## Tl$_{3}$Pu$_{2}$HfSe$_{6}$ in C2/m
HSE06 results
calculated band gap E$_{g}$: 0.37 eV

## C$_{9}$H$_{10}$O$_{4}$ in P2$_{1}$
HSE06 results
calculated band gap E$_{g}$: 4.76 eV

## Y$_{4}$FePd in C2/c
r2SCAN results
calculated band gap E$_{g}$: 0.00 eV

## Hf$_{2}$PtS$_{6}$ in C2/m, under 6 GPa pressure
HSE06+D3(BJ) results
calculated band gap E$_{g}$: 1.14 eV

## Li8CoO6 in P63cm
HSE06 results
calculated band gap E$_{g}$: 2.64 eV

## Nb2Mo2O11 in P-1
HSE06 results
calculated band gap E$_{g}$: 2.99 eV

## Hg3USe2F6 in C2/m
HSE06 results
calculated band gap E$_{g}$: 0.71 eV

## Sr$_{2}$BiNbO$_{6}$ in P4mm
HSE06 results
calculated band gap E$_{g}$: 3.12 eV

## Pb0.733La0.267Se in Fm-3m, random alloy
HSE06 results
remark: The cell didn't keep the structure that is given, since its atoms moved up to 0.9 Å from their sites and it was strained by 5%, so its values are those of a distorted form
calculated band gap E$_{g}$: 0.23 eV

## YNi$_{2}$Sn in P6$_{3}$/mmc
r2SCAN results
calculated band gap E$_{g}$: 0.00 eV

## Ag$_{3}$PO$_{4}$ in R3c
HSE06 results
calculated band gap E$_{g}$: 2.02 eV

## Ga$_{7}$PAs$_{6}$ in I-4m2
r2SCAN results
calculated band gap E$_{g}$: 1.13 eV

## Ag$_{2}$ZnO$_{4}$ in I4$_{1}$/a
N12 results
calculated band gap E$_{g}$: 0.91 eV

## HgTiPt6 in P4/mmm
HSE06 results
calculated band gap E$_{g}$: 0.00 eV

## Ca$_{2}$GaSi in Amm2
r²SCAN+D4 results
calculated band gap E$_{g}$: 0.00 eV

## BaYNiO$_{4}$ in I4mm
HSE06 results
calculated band gap E$_{g}$: 0.00 eV

## α-MgH2 in P42/mnm
r²SCANh results
calculated band gap E$_{g}$: 5.03 eV

## Li4CrNbTe2O12 in P1
HSE06 results
calculated band gap E$_{g}$: 2.76 eV

## minium (Pb$_{3}$O$_{4}$), with r2SCAN cell and atomic positions
HSE06 with spin-orbit coupling results
calculated band gap E$_{g}$: 2.03 eV
expt.: band gap = 2.1 eV (diffuse reflectance spectroscopy)

## CsNaCeF6 in P-31c, No. 163
HSE06 results
calculated band gap E$_{g}$: 5.48 eV

## CsIr(SO$_{4}$)$_{2}$ in P-1
HSE06 results
calculated band gap E$_{g}$: 4.06 eV

## MgNi$_{3}$Ag$_{2}$ in P-3m1, using the MgPd$_{3}$Ag$_{2}$ cell parameters
HSE06 results
calculated band gap E$_{g}$: 0.00 eV

## BeHgS$_{2}$ in P-4m2
CAM-B3LYP results
calculated band gap E$_{g}$: 4.78 eV

## Y$_{4}$Pd$_{12}$Cu in Im-3m
r2SCAN results
calculated band gap E$_{g}$: 0.00 eV

## KHS in P1
PBEsol results
calculated band gap E$_{g}$: 1.30 eV

## alpha-SnO in P4/nmm, ε_[110] = -3%, uniaxial
HSEsol results
calculated band gap E$_{g}$: 0.00 eV
expt.: unstrained SnO (P4/nmm): band gap = 0.7 eV (indirect, approximate)

## Be$_{2}$ZrTiO$_{6}$ in R-3
HSE06 results
calculated band gap E$_{g}$: 4.54 eV

## Ce$_{3}$Si$_{2}$S$_{8}$Cl in C2/c
HSE06 results
calculated band gap E$_{g}$: 3.76 eV
expt.: band gap = 2.77 eV (monoclinic)

## K4CoP2S8 in P-1
HSE06 results
calculated band gap E$_{g}$: 3.03 eV

## FePdCu$_{2}$ in P4mm
WC results
calculated band gap E$_{g}$: 0.00 eV

## Ca$_{2}$TiIr$_{4}$Si$_{3}$ in P-4m2
r2SCAN results
calculated band gap E$_{g}$: 0.00 eV

## In2Sb2SeSTe4 in Cm, No. 8
optB88-vdW results
calculated band gap E$_{g}$: 0.15 eV